First-principles data

At the SevenNet-0 (machine-learned potential) level, CaSnSeTe (space group Pmm2) shows a unit-cell volume (4 atoms) of 125.0 Å³.
According to r2SCAN, Cu3Pd (space group I4/mmm, tetragonal) has a unit cell volume of 99.11 Å³, a number of atoms in the cell of 8 and a volume per atom of 12.39 Å³.
According to PET-OMat-S (machine-learned potential), Ag3S2TaTe2 (space group C2, monoclinic) has a volume of the conventional unit cell (16 atoms) of 449.0 Å³.
At the HSE06+D3 level, SbSiTe3 (space group P-31m) shows a conventional cell volume of 297.5 Å³, a number of formula units Z of 2 and a volume per atom of 29.75 Å³.
According to r2SCANh, Ba5In4S7Te4 (space group Imm2, orthorhombic) has a conventional cell volume of 1289 Å³, a number of formula units Z of 2 and a volume per atom of 32.23 Å³.
According to r2SCAN, Al4Au2CoOs2 (space group Cmcm, orthorhombic) has a unit cell volume of 502.2 Å³ and a number of formula units Z of 4.
According to SevenNet-l3i5 (machine-learned potential), Ba4Hf3O12Sn (space group P4/mmm, tetragonal) has a unit cell volume (20 atoms) of 296.2 Å³.
At the PET-OMat-S (machine-learned potential) level, LiAuSn2 (space group P-3m1) shows a cell volume of 93.23 Å³, a number of atoms in the cell of 4 and a volume per atom of 23.31 Å³.